Calculated properties

r2SCAN+D3(BJ) predicts that In2Sb2S3Te3 (P2/m) (+3.6% shear strain between [100] and [010]) has an electronic DOS in a window of about ±0.2 eV centered on the Fermi energy of 0.218 states/eV per atom, an energy relative to the unstrained structure of 3.114 meV per atom and a shearing stress (τ) of 1.009 GPa.

HSE gives Zr2NbC2N (I4/mmm) an electronic DOS in a window of about ±0.2 eV centered on the Fermi energy of 0.243 states/eV per atom.

DFT-LDA predicts that BAl<sub>3</sub>AsSb<sub>3</sub> (No. 156) has an electronic DOS in a window of about ±0.2 eV centered on the Fermi energy of 0.087 states/eV per atom.

BEEF-vdW predicts that MgLaCu (C2/m) (at 2 GPa) has an electronic DOS in a window of about ±0.2 eV centered on the Fermi energy of 0.937 states/eV per atom.